First-principles data

crystal, space group, functional, result
Pd2AuBr6 (palladium gold bromide), "C2/m, no. 12", r2SCAN+rVV10, electron effective mass m_n* (density of states) 1.5 mₑ; conduction-band effective DOS at 300 K 4.7e+19 cm⁻³; gap to the next-higher conduction band in the same spin channel 0.08 eV; hole eff. mass 3.5 mₑ; DOS effective mass m*_DOS (holes) 4.0 mₑ; 300 K effective density of valence-band states N_V 2e+20 cm⁻³
Tl3Ca2PaS6 (thallium calcium protactinium sulfide), "C2/m, no. 12", r2SCAN+rVV10, electron effective mass m_n* (density of states) 16 mₑ; conduction-band effective DOS at 300 K 1.6e+21 cm⁻³; splitting between the lowest and second-lowest conduction bands 0.00 eV; hole eff. mass 0.72 mₑ; DOS effective mass m*_DOS (holes) 0.83 mₑ; 300 K effective density of valence-band states N_V 1.9e+19 cm⁻³
Cu1 F1 S1 Sr1, "P4/nmm, no. 129", r²SCAN, electron effective mass m_n* (density of states) 0.37 mₑ; conduction-band effective DOS at 300 K 5.5e+18 cm⁻³; splitting between the lowest and second-lowest conduction bands 0.49 eV; hole eff. mass 1.4 mₑ; DOS effective mass m*_DOS (holes) 4.6 mₑ; 300 K effective density of valence-band states N_V 2.5e+20 cm⁻³
PbRuF7 (lead ruthenium fluoride), "P-1, no. 2", r2SCAN+rVV10, electron effective mass m_n* (density of states) 18 mₑ; conduction-band effective DOS at 300 K 1.9e+21 cm⁻³; gap to the next-higher conduction band in the same spin channel 0.00 eV; hole eff. mass 7.7 mₑ; DOS effective mass m*_DOS (holes) 6.5 mₑ; 300 K effective density of valence-band states N_V 4.1e+20 cm⁻³
La3 Nd1 O4 Se3, "Amm2, no. 38", r²SCAN, electron effective mass m_n* (density of states) 0.84 mₑ; conduction-band effective DOS at 300 K 1.9e+19 cm⁻³; splitting between the lowest and second-lowest conduction bands 1.13 eV; hole eff. mass 0.60 mₑ; DOS effective mass m*_DOS (holes) 3.5 mₑ; 300 K effective density of valence-band states N_V 1.6e+20 cm⁻³
Na2SO4·8H2O, P-1, r2SCAN+rVV10, electron effective mass m_n* (density of states) 0.52 mₑ; conduction-band effective DOS at 300 K 9.4e+18 cm⁻³; splitting between the lowest and second-lowest conduction bands 2.16 eV; DOS effective mass m*_DOS (holes) 29 mₑ; 300 K effective density of valence-band states N_V 3.9e+21 cm⁻³; E(VB) − E(VB−1) 0.00 eV
Ti2V2O7 (titanium vanadium oxide), "C2/m, no. 12", r2SCAN+U, electron effective mass m_n* (density of states) 10 mₑ; conduction-band effective DOS at 300 K 8e+20 cm⁻³; gap to the next-higher conduction band in the same spin channel 0.00 eV; hole eff. mass 8.2 mₑ; DOS effective mass m*_DOS (holes) 7.5 mₑ; 300 K effective density of valence-band states N_V 5.2e+20 cm⁻³
Cl5 O6 Si2 Tb3, "C2/m, no. 12", r²SCAN, electron effective mass m_n* (density of states) 2.9 mₑ; conduction-band effective DOS at 300 K 1.3e+20 cm⁻³; splitting between the lowest and second-lowest conduction bands 0.24 eV; hole eff. mass 5.2 mₑ; DOS effective mass m*_DOS (holes) 5.6 mₑ; 300 K effective density of valence-band states N_V 3.3e+20 cm⁻³
CaBiAlO4 (calcium bismuth aluminum oxide), "Cmcm, no. 63", r²SCAN, electron effective mass m_n* (density of states) 1.5 mₑ; conduction-band effective DOS at 300 K 4.4e+19 cm⁻³; splitting between the lowest and second-lowest conduction bands 0.50 eV; hole eff. mass 0.81 mₑ; DOS effective mass m*_DOS (holes) 2.3 mₑ; 300 K effective density of valence-band states N_V 8.7e+19 cm⁻³
MnSn5Se6 (manganese tin selenide), "C2/m, no. 12", r2SCAN+rVV10, electron effective mass m_n* (density of states) 0.35 mₑ; conduction-band effective DOS at 300 K 5.2e+18 cm⁻³; gap to the next-higher conduction band in the same spin channel 0.57 eV; hole eff. mass 0.25 mₑ; DOS effective mass m*_DOS (holes) 0.36 mₑ; 300 K effective density of valence-band states N_V 5.5e+18 cm⁻³
Ba1 Mn1 O8 S2, "C2/m, no. 12", r2SCAN+U, electron effective mass m_n* (density of states) 0.60 mₑ; conduction-band effective DOS at 300 K 1.2e+19 cm⁻³; gap to the next-higher conduction band in the same spin channel 0.42 eV; hole eff. mass 7.3 mₑ; DOS effective mass m*_DOS (holes) 9.3 mₑ; 300 K effective density of valence-band states N_V 7.1e+20 cm⁻³
Ba2BiAlTe5 (barium bismuth aluminum telluride), "Cmc21, no. 36", r2SCAN+rVV10, electron effective mass m_n* (density of states) 0.44 mₑ; conduction-band effective DOS at 300 K 7.3e+18 cm⁻³; splitting between the lowest and second-lowest conduction bands 0.18 eV; hole eff. mass 0.96 mₑ; DOS effective mass m*_DOS (holes) 1.8 mₑ; 300 K effective density of valence-band states N_V 6e+19 cm⁻³
Cs5AgSb2 (cesium silver antimonide), "R-3m, no. 166", r2SCAN+rVV10, electron effective mass m_n* (density of states) 1.1 mₑ; conduction-band effective DOS at 300 K 2.8e+19 cm⁻³; splitting between the lowest and second-lowest conduction bands 0.00 eV; hole eff. mass 1.0 mₑ; DOS effective mass m*_DOS (holes) 2.1 mₑ; 300 K effective density of valence-band states N_V 7.4e+19 cm⁻³
Li3Sr3La5O12 (lithium strontium lanthanum oxide), "Pm, no. 6", r²SCAN, electron effective mass m_n* (density of states) 1.3 mₑ; conduction-band effective DOS at 300 K 3.7e+19 cm⁻³; splitting between the lowest and second-lowest conduction bands 0.56 eV; hole eff. mass 6.5 mₑ; DOS effective mass m*_DOS (holes) 5.3 mₑ; 300 K effective density of valence-band states N_V 3.1e+20 cm⁻³
Gd3NbO7, Pc, r²SCAN, electron effective mass m_n* (density of states) 7.1 mₑ; conduction-band effective DOS at 300 K 4.7e+20 cm⁻³; gap to the next-higher conduction band in the same spin channel 0.20 eV; hole eff. mass 5.8 mₑ; DOS effective mass m*_DOS (holes) 7.7 mₑ; 300 K effective density of valence-band states N_V 5.4e+20 cm⁻³
ZnTaNbO6 (zinc tantalum niobium oxide), "P21212, no. 18", r²SCAN, electron effective mass m_n* (density of states) 18 mₑ; conduction-band effective DOS at 300 K 1.9e+21 cm⁻³; splitting between the lowest and second-lowest conduction bands 0.00 eV; hole eff. mass 3.0 mₑ; DOS effective mass m*_DOS (holes) 8.0 mₑ; 300 K effective density of valence-band states N_V 5.7e+20 cm⁻³
NaTl3Ce2Se6, C2/m, r2SCAN+rVV10, electron effective mass m_n* (density of states) 29 mₑ; conduction-band effective DOS at 300 K 3.8e+21 cm⁻³; splitting between the lowest and second-lowest conduction bands 0.00 eV; hole eff. mass 0.84 mₑ; DOS effective mass m*_DOS (holes) 0.92 mₑ; 300 K effective density of valence-band states N_V 2.2e+19 cm⁻³
CsCu2IBrCl, P21/m, r2SCAN+rVV10, electron effective mass m_n* (density of states) 0.39 mₑ; conduction-band effective DOS at 300 K 6.1e+18 cm⁻³; splitting between the lowest and second-lowest conduction bands 0.88 eV; hole eff. mass 2.4 mₑ; DOS effective mass m*_DOS (holes) 3.1 mₑ; 300 K effective density of valence-band states N_V 1.4e+20 cm⁻³
Ag5CoF8 (silver cobalt fluoride), "I-4, no. 82", r2SCAN+U, electron effective mass m_n* (density of states) 16 mₑ; conduction-band effective DOS at 300 K 1.5e+21 cm⁻³; gap to the next-higher conduction band in the same spin channel 0.69 eV; ΔE from CBM to opposite-spin CBM 0.67 eV; hole eff. mass 4.1 mₑ; DOS effective mass m*_DOS (holes) 3.4 mₑ
SrCaSi (strontium calcium silicide), "Pnma, no. 62", r²SCAN, electron effective mass m_n* (density of states) 0.39 mₑ; conduction-band effective DOS at 300 K 6e+18 cm⁻³; splitting between the lowest and second-lowest conduction bands 0.67 eV; hole eff. mass 0.80 mₑ; DOS effective mass m*_DOS (holes) 2.0 mₑ; 300 K effective density of valence-band states N_V 7.3e+19 cm⁻³
Ge1 O6 Sc1 Ta1, "P42nm, no. 102", r²SCAN, electron effective mass m_n* (density of states) 1.6 mₑ; conduction-band effective DOS at 300 K 4.9e+19 cm⁻³; splitting between the lowest and second-lowest conduction bands 1.09 eV; hole eff. mass 1.9 mₑ; DOS effective mass m*_DOS (holes) 1.9 mₑ; 300 K effective density of valence-band states N_V 6.7e+19 cm⁻³
Cu2GaAlS4 (copper gallium aluminum sulfide), "I-42m, no. 121", r²SCAN, electron effective mass m_n* (density of states) 0.25 mₑ; conduction-band effective DOS at 300 K 3.1e+18 cm⁻³; splitting between the lowest and second-lowest conduction bands 0.92 eV; hole eff. mass 0.98 mₑ; DOS effective mass m*_DOS (holes) 1.9 mₑ; 300 K effective density of valence-band states N_V 6.4e+19 cm⁻³
TlMnPuBr6 (thallium manganese plutonium bromide), "P-31c, no. 163", r2SCAN+U+rVV10, electron effective mass m_n* (density of states) 14 mₑ; conduction-band effective DOS at 300 K 1.3e+21 cm⁻³; gap to the next-higher conduction band in the same spin channel 0.00 eV; ΔE from CBM to opposite-spin CBM 1.68 eV; DOS effective mass m*_DOS (holes) 23 mₑ; 300 K effective density of valence-band states N_V 2.7e+21 cm⁻³
nickel ultraphosphate, "P21/c, no. 14", r2SCAN+U, electron effective mass m_n* (density of states) 8.6 mₑ; conduction-band effective DOS at 300 K 6.3e+20 cm⁻³; gap to the next-higher conduction band in the same spin channel 0.00 eV; ΔE from CBM to opposite-spin CBM 0.60 eV; hole eff. mass 6.5 mₑ; DOS effective mass m*_DOS (holes) 6.1 mₑ